DFT results

Mn2Rb7I11 [Cc, monoclinic] by r²SCAN+U+rVV10 (remark: the magnetic order is undecided) => net magnetic moment 0.00 μB per atom